Computed values

| Crystal | Space group | Theory | R(450 nm) [%] | R(550 nm) [%] | R(633 nm) [%] | R(650 nm) [%] |
|---|---|---|---|---|---|---|
| LaThN2 | R-3m | r2SCAN | 17 | 7 | 14 | 30 |
| Sr2CuRuO6 | I4/m | r2SCAN+U | 29 | 30 | 27 | 28 |
| Ag4Al7 | C2/m | r2SCAN | 78 | 79 | 79 | 79 |
| LaCuSbO | P4/nmm | r2SCAN | 36 | 23 | 15 | 13 |
| Y5RhIn2 | Pbam | r2SCAN | 41 | 50 | 55 | 55 |
| Hf2Ag | I4/mmm | r2SCAN | 53 | 48 | 54 | 55 |
| Ru2ZnSb | Fm-3m | r2SCAN | 48 | 51 | 44 | 43 |
| Sc4PdPtCu2 | R-3m | r2SCAN | 23 | 37 | 53 | 56 |
| LiIrAl2 | Fm-3m | r2SCAN | 40 | 40 | 74 | 78 |
| Zr7Zn | P4/mmm | r2SCAN | 55 | 60 | 64 | 65 |
| Ti5N3H2 | R-3m | r2SCAN | 58 | 60 | 62 | 61 |
| Sc11Ru4 | Fm-3m | r2SCAN | 51 | 51 | 49 | 49 |